According to HSE06, cesium palladium mercury bromide (Cs2PdHgBr6) [I4/mmm, tetragonal] has a strong-absorption onset (α = 10 μm⁻¹) of 2.817 eV, a 589 nm refractive index of 2.152, a 193 nm refractive index of 2.029 and an imaginary refractive index (193 nm) of 0.303.
According to HSE03, manganese iron silicide (MnFe2Si3) [Cmmm, orthorhombic] has a computed band gap of 0.0 eV.